Computed values

Task: estimate the HISS result for trigonal Au₂CrO₂ (space group P3̄m1) (under biaxial strain of +0.5% in the (0001) plane) (remark: doubtful: the k-mesh, or the interpolation on it, may be too coarse).
Answer: net magnetization 0.60 Bohr magnetons per atom

Task: estimate the DFT (r2SCAN) result for tetragonal ScMnAu₄ (space group P4/mmm).
Answer: net magnetization 0.67 Bohr magnetons per atom

Q: What does DFT (r2SCAN) give for Y3ScCSb2 (space group Immm)?
A: The net magnetization is 0.20 Bohr magnetons per atom.

Task: estimate the DFT (r2SCAN) result for tetragonal ordered Zr₀.₅Ti₀.₅Fe (space group P4/mmm).
Answer: net magnetization 0.37 Bohr magnetons per atom

Q: What does DFT (r2SCAN) give for Rh2VGe (space group Cmcm)?
A: The net magnetization is 0.00 Bohr magnetons per atom.

Q: What does DFT (r2SCAN) give for Ti3V3Sn2 (space group R32)?
A: The net magnetization is 0.00 Bohr magnetons per atom.

Task: estimate the DFT (r2SCAN) result for tetragonal La₂MnPt₉ (space group P4/mmm).
Answer: net magnetization 0.00 Bohr magnetons per atom

Task: estimate the HISS result for a nanosheet of low-temperature chromium triiodide (1L).
Answer: net magnetization 0.75 Bohr magnetons per atom

Task: estimate the DFT (r2SCAN) result for orthorhombic PrRe₂Si₂ (space group Imma) (remark: 4f moments left out).
Answer: net magnetization 0.00 Bohr magnetons per atom

Task: estimate the r²SCAN+rVV10 result for a (010)-oriented surface of orthorhombic Fe₂CoNi₃ (space group Cmmm) (slab thickness = 10.4 Å).
Answer: net magnetization 1.61 Bohr magnetons per atom

Q: What does DFT (r2SCAN) give for cubic Ca₆Ga₂NF (space group Fm3̄m)?
A: The net magnetization is 0.06 Bohr magnetons per atom.

Task: estimate the DFT (r2SCAN) result for CaY2Ni (space group P4/mmm).
Answer: net magnetization 0.00 Bohr magnetons per atom

Q: What does r²SCAN+rVV10 give for trigonal Y₄TiSb₅ (space group P3̄m1) (remark: the magnetic order is undecided)?
A: The net magnetization is 0.09 Bohr magnetons per atom.

Task: estimate the TM result for monoclinic Li₅RuO₄ (space group C2/m).
Answer: net magnetization 0.30 Bohr magnetons per atom

Task: estimate the DFT (r2SCAN) result for hexagonal NaTh₂S₃ (space group P6₃/mmc).
Answer: net magnetization 0.00 Bohr magnetons per atom

Task: estimate the r²SCAN+U+rVV10 result for VCl3 (space group P-1).
Answer: net magnetization 0.00 Bohr magnetons per atom